{"formula": "Li₂Sn(OH)₆·2H₂O", "sg": "#14", "case": "at 300 kelvin", "xc": "r²SCAN+rVV10", "median lifetime of heat-carrying phonons along the direction of lowest thermal conductivity [ps]": 8.0}